Simulation summary

CaCoZn3 [Cmcm] by r2SCAN meta-GGA => distance to the convex hull 82 meV atom⁻¹, cohesive energy 2.40 eV/atom, DOS at the Fermi level 0.35 per eV per atom, bare linear specific-heat coefficient γb 4.15 mJ/(mol K²), ρ 5.78 g/cm3
SrCa2Pd6Pt3 [R-3m] by r2SCAN meta-GGA => distance to the convex hull 66 meV atom⁻¹, cohesive energy 4.59 eV/atom, DOS at the Fermi level 0.69 per eV per atom, bare linear specific-heat coefficient γb 19.4 mJ/(mol K²), ρ 10.34 g/cm3, formation energy with SOC -0.609 eV/atom
Y11Ir4Zn9 [Cmmm] by r2SCAN meta-GGA => distance to the convex hull 64 meV atom⁻¹, cohesive energy 4.18 eV/atom, DOS at the Fermi level 0.51 per eV per atom, bare linear specific-heat coefficient γb 29.0 mJ/(mol K²), ρ 7.47 g/cm3, formation energy with SOC -0.546 eV/atom
LuNbOs2 [P4/mmm] by r2SCAN meta-GGA => distance to the convex hull 0.0 meV atom⁻¹, cohesive energy 7.14 eV/atom, DOS at the Fermi level 0.18 per eV per atom, bare linear specific-heat coefficient γb 1.72 mJ/(mol K²), ρ 15.67 g/cm3, formation energy with SOC -0.388 eV/atom
LiNb2O5 [Cmcm] by r2SCAN meta-GGA => distance to the convex hull 50 meV atom⁻¹, cohesive energy 6.33 eV/atom, DOS at the Fermi level 0.14 per eV per atom, bare linear specific-heat coefficient γb 2.64 mJ/(mol K²), ρ 4.52 g/cm3
ScMg5Au6 [Immm] by r2SCAN meta-GGA => distance to the convex hull 13 meV atom⁻¹, cohesive energy 3.41 eV/atom, DOS at the Fermi level 0.35 per eV per atom, bare linear specific-heat coefficient γb 9.8 mJ/(mol K²), ρ 10.44 g/cm3, formation energy with SOC -0.669 eV/atom
Hf4W2C3P3 [C2/c] by r2SCAN meta-GGA => distance to the convex hull 57 meV atom⁻¹, cohesive energy 7.10 eV/atom, DOS at the Fermi level 0.25 per eV per atom, bare linear specific-heat coefficient γb 7.1 mJ/(mol K²), ρ 11.88 g/cm3, formation energy with SOC -0.892 eV/atom
ScZrTe4 [P2/m] by r2SCAN+rVV10 => distance to the convex hull 62 meV atom⁻¹, cohesive energy 4.45 eV/atom, DOS at the Fermi level 0.36 per eV per atom, bare linear specific-heat coefficient γb 5.04 mJ/(mol K²), ρ 5.86 g/cm3, formation energy with SOC -1.085 eV/atom
Ca2LaZn9 [R-3m] by r2SCAN meta-GGA => distance to the convex hull 18 meV atom⁻¹, cohesive energy 2.09 eV/atom, DOS at the Fermi level 0.42 per eV per atom, bare linear specific-heat coefficient γb 11.9 mJ/(mol K²), ρ 5.99 g/cm3
Zr2Ni14Si3 [R-3m] by r2SCAN meta-GGA => distance to the convex hull 0.0 meV atom⁻¹, cohesive energy 5.24 eV/atom, DOS at the Fermi level 0.72 per eV per atom, bare linear specific-heat coefficient γb 32.1 mJ/(mol K²), ρ 8.14 g/cm3
AgCr2S4 [P2/m] by r2SCAN meta-GGA => distance to the convex hull 60 meV atom⁻¹, cohesive energy 3.83 eV/atom, DOS at the Fermi level 0.52 per eV per atom, bare linear specific-heat coefficient γb 8.54 mJ/(mol K²), ρ 4.35 g/cm3
Sc5NbCo6 [Immm] by r2SCAN meta-GGA => distance to the convex hull 0.0 meV atom⁻¹, cohesive energy 4.87 eV/atom, DOS at the Fermi level 0.33 per eV per atom, bare linear specific-heat coefficient γb 9.2 mJ/(mol K²), ρ 6.07 g/cm3
Sr2MnCmO6 [P21/c] by r2SCAN+U => distance to the convex hull 54 meV atom⁻¹, DOS at the Fermi level 0.31 per eV per atom, bare linear specific-heat coefficient γb 0.88 ×10⁻⁴ k_B/K per atom, ρ 7.14 g/cm3, total magnetic moment 9 μB per formula unit, formation energy with SOC -2.830 eV/atom
BaEuZn2O2Se2 [P3m1] by r2SCAN meta-GGA => distance to the convex hull 39 meV atom⁻¹, cohesive energy 4.21 eV/atom, DOS at the Fermi level 0.21 per eV per atom, bare linear specific-heat coefficient γb 3.92 mJ/(mol K²), ρ 5.88 g/cm3
Sc4GeN3 [P63/mmc] by r2SCAN meta-GGA => distance to the convex hull 31 meV atom⁻¹, cohesive energy 6.12 eV/atom, DOS at the Fermi level 0.14 per eV per atom, bare linear specific-heat coefficient γb 2.72 mJ/(mol K²), ρ 4.59 g/cm3
Na3Mn2Te4 [C2/c] by r2SCAN+rVV10 => distance to the convex hull 36 meV atom⁻¹, cohesive energy 3.07 eV/atom, DOS at the Fermi level 0.10 per eV per atom, bare linear specific-heat coefficient γb 2.16 mJ/(mol K²), ρ 4.36 g/cm3, formation energy with SOC -0.802 eV/atom
Ni3FeSe4 [P-43m] by r2SCAN meta-GGA => distance to the convex hull 37 meV atom⁻¹, cohesive energy 3.92 eV/atom, DOS at the Fermi level 0.53 per eV per atom, bare linear specific-heat coefficient γb 9.92 mJ/(mol K²), ρ 5.86 g/cm3
Ti5Cr [Cmmm] by r2SCAN meta-GGA => distance to the convex hull 56 meV atom⁻¹, cohesive energy 4.43 eV/atom, DOS at the Fermi level 0.84 per eV per atom, bare linear specific-heat coefficient γb 11.94 mJ/(mol K²), ρ 4.74 g/cm3
Sc6Se5 [C2/m] by r2SCAN meta-GGA => distance to the convex hull 58 meV atom⁻¹, cohesive energy 4.96 eV/atom, DOS at the Fermi level 0.56 per eV per atom, bare linear specific-heat coefficient γb 14.6 mJ/(mol K²), ρ 4.72 g/cm3
CaIrZn [Imma] by r2SCAN meta-GGA => distance to the convex hull 24 meV atom⁻¹, cohesive energy 4.04 eV/atom, DOS at the Fermi level 0.62 per eV per atom, bare linear specific-heat coefficient γb 4.41 mJ/(mol K²), ρ 9.24 g/cm3, formation energy with SOC -0.476 eV/atom
Ti6Co3Ni [P21/m] by r2SCAN meta-GGA => distance to the convex hull 114 meV atom⁻¹, cohesive energy 4.91 eV/atom, DOS at the Fermi level 0.65 per eV per atom, bare linear specific-heat coefficient γb 15.3 mJ/(mol K²), ρ 6.14 g/cm3
Sc3IrB7 [Cmcm] by r2SCAN meta-GGA => distance to the convex hull 51 meV atom⁻¹, cohesive energy 6.49 eV/atom, DOS at the Fermi level 0.22 per eV per atom, bare linear specific-heat coefficient γb 5.7 mJ/(mol K²), ρ 5.97 g/cm3, formation energy with SOC -0.803 eV/atom
CaRuGa5 [P4/mmm] by r2SCAN meta-GGA => distance to the convex hull 124 meV atom⁻¹, cohesive energy 3.59 eV/atom, DOS at the Fermi level 0.42 per eV per atom, bare linear specific-heat coefficient γb 6.93 mJ/(mol K²), ρ 6.38 g/cm3
La2Cu4GaGe3 [P-4m2] by r2SCAN meta-GGA => distance to the convex hull 13 meV atom⁻¹, cohesive energy 4.36 eV/atom, DOS at the Fermi level 0.37 per eV per atom, bare linear specific-heat coefficient γb 8.8 mJ/(mol K²), ρ 7.54 g/cm3
NiSn2Te2F2 [P-4m2] by r2SCAN meta-GGA => distance to the convex hull 209 meV atom⁻¹, cohesive energy 3.46 eV/atom, DOS at the Fermi level 0.47 per eV per atom, bare linear specific-heat coefficient γb 7.70 mJ/(mol K²), ρ 6.61 g/cm3, formation energy with SOC -0.958 eV/atom
Na2Pd3In [R-3m] by r2SCAN meta-GGA => distance to the convex hull 23 meV atom⁻¹, cohesive energy 3.18 eV/atom, DOS at the Fermi level 0.34 per eV per atom, bare linear specific-heat coefficient γb 4.86 mJ/(mol K²), ρ 6.93 g/cm3
ordered Ba0.5Ca0.5Si [Pmc21] by r2SCAN meta-GGA => distance to the convex hull 68 meV atom⁻¹, cohesive energy 3.87 eV/atom, DOS at the Fermi level 0.36 per eV per atom, bare linear specific-heat coefficient γb 1.72 mJ/(mol K²), ρ 3.46 g/cm3
ordered Sr0.05Ca0.95 [P4/mmm] by r2SCAN meta-GGA => distance to the convex hull 3 meV atom⁻¹, cohesive energy 2.07 eV/atom, DOS at the Fermi level 1.24 per eV per atom, bare linear specific-heat coefficient γb 2.92 mJ/(mol K²), ρ 1.61 g/cm3
BaPd2GaSn [P4/nmm] by r2SCAN meta-GGA => distance to the convex hull 58 meV atom⁻¹, cohesive energy 3.97 eV/atom, DOS at the Fermi level 0.61 per eV per atom, bare linear specific-heat coefficient γb 7.25 mJ/(mol K²), ρ 7.76 g/cm3, formation energy with SOC -0.704 eV/atom
YAg2SnSe4 [P2/m] by r2SCAN meta-GGA => distance to the convex hull 34 meV atom⁻¹, cohesive energy 3.76 eV/atom, DOS at the Fermi level 0.16 per eV per atom, bare linear specific-heat coefficient γb 3.04 mJ/(mol K²), ρ 6.48 g/cm3, formation energy with SOC -0.847 eV/atom
Ni3AlB [P63/mmc] by r2SCAN meta-GGA => distance to the convex hull 101 meV atom⁻¹, cohesive energy 5.10 eV/atom, DOS at the Fermi level 0.53 per eV per atom, bare linear specific-heat coefficient γb 6.25 mJ/(mol K²), ρ 6.91 g/cm3
LaAg3 [Cmcm] by r2SCAN meta-GGA => distance to the convex hull 7 meV atom⁻¹, cohesive energy 3.40 eV/atom, DOS at the Fermi level 0.49 per eV per atom, bare linear specific-heat coefficient γb 4.60 mJ/(mol K²), ρ 8.50 g/cm3